Calculated properties

Within r2SCAN+rVV10, orthorhombic SrYCuTe2Se [Cmcm, orthorhombic] is found to have a cell volume (24 atoms) of 652.8 Å³.